First-principles data

| crystal | space group | theory | result |
|---|---|---|---|
| AgBiS2 | P4/mmm | PET-OMat-S (machine-learned potential) | cell volume V (4 atoms) 90.36 Å³; volume per atom 22.59 Å³ |
| cristobalite-type BPO4 | I-4 | LDA | cell volume V 121.7 Å³; number of formula units Z 2 |
| YB6 | Pm-3m | PBEsol | cell volume V 67.69 Å³; number of formula units Z 1 |
| U2N2Te | I4/mmm | r2SCAN | cell volume V (10 atoms) 194.9 Å³ |
| Co5Ni | P4/mmm | PBEsol | cell volume V 62.49 Å³; number of formula units Z 1 |
| Ga2NP | P-4m2 | LDA | cell volume V 119.1 Å³; number of formula units Z 2 |
| ScOs2 | P63/mmc | PBE | cell volume V (12 atoms) 201.2 Å³ |
| Cr2Co3Sn2 | R3m | CHGNet 0.3.0 (machine-learned potential) | cell volume V (hexagonal axes) 308.0 Å³; number of atoms in the cell 21; volume per atom 14.67 Å³ |
| HgCd2 | I4/mmm | r2SCAN | cell volume V (6 atoms) 136.9 Å³; volume per atom 22.82 Å³ |
| RbPrTe2 | R-3m | PBE | cell volume V (hexagonal axes, Z = 3) 488.8 Å³; volume per atom 40.73 Å³ |
| PbAl2ZrO6 | P-3m1 | r2SCAN+rVV10 | cell volume V (10 atoms) 121.2 Å³ |
| HfIr2NiSi4 | Pm | PET-OMat-S (machine-learned potential) | cell volume V (8 atoms) 121.4 Å³ |